Simulation summary

ordered MgSn₀.₅Ge₀.₅P₂ in I4̄, O_P; r2SCAN with HSE06 band edges; N_unpaired (q = +1) 0.00; N_unpaired (q = 0) 1; N_unpaired (q = -1) 0.00
NiAs-type barium oxide, Sr_Ba; r2SCAN with HSE06 band edges; N_unpaired (q = +2) 0.00; N_unpaired (q = +1) 1; N_unpaired (q = 0) 0.00
NaVO2F2 in P21, Cl on O's site, site 2a at 0.22 0.04 0.56; r2SCAN with HSE06 band edges (remark: further charges may be stable); N_unpaired (q = +1) 0.00; N_unpaired (q = 0) 1
orthorhombic yttrium tungstate in Pbcn, W_Y; r2SCAN with HSE06 band edges (remark: further charges may be stable); N_unpaired (q = +3) 0.00; N_unpaired (q = +2) 1; N_unpaired (q = +1) 2; N_unpaired (q = 0) 3
LaYTe3 in Cmcm, La vacancy; r2SCAN+rVV10 with HSE06 band edges (remark: further charges may be stable); N_unpaired (q = -1) 0.00; N_unpaired (q = -2) 1; N_unpaired (q = -3) 0.00
HgP₂ in P4₃2₁2, Vac_Hg; r2SCAN with HSE06 band edges (remark: further charges may be stable); N_unpaired (q = 0) 0.00; N_unpaired (q = -1) 1; N_unpaired (q = -2) 0.00
BiYO₃ in Pnma, Fe_Y; r2SCAN with HSE06 band edges (remark: further charges may be stable); N_unpaired (q = +1) 4; N_unpaired (q = 0) 5; N_unpaired (q = -1) 4
Li₄P₂S₆ (lithium hexathiohypodiphosphate) in P3̄m1, O_S, site 6i at 0.11 0.89 0.74; r2SCAN with HSE06 band edges (remark: further charges may be stable); N_unpaired (q = +1) 1; N_unpaired (q = 0) 0.00
KNb₃O₈ (potassium triniobate) in Cmcm, Hf_Nb, site 4c at 0 0.76 0.25; r2SCAN with HSE06 band edges; N_unpaired (q = +2) 1; N_unpaired (q = +1) 0.00; N_unpaired (q = 0) 1; N_unpaired (q = -1) 0.00
InBa₂SbO₆ in Fm3̄m, K_Ba; r2SCAN with HSE06 band edges (remark: further charges may be stable); N_unpaired (q = 0) 1; N_unpaired (q = -1) 0.00
ordered AgAlSe₀.₅S₁.₅ in C2, substitutional vanadium impurity at the aluminum site; r2SCAN with HSE06 band edges; N_unpaired (q = +2) 0.00; N_unpaired (q = +1) 1; N_unpaired (q = 0) 2; N_unpaired (q = -1) 3
BaLa2O4 in Pnma, Y on Ba's site; r2SCAN with HSE06 band edges (remark: further charges may be stable); N_unpaired (q = +1) 0.00; N_unpaired (q = 0) 1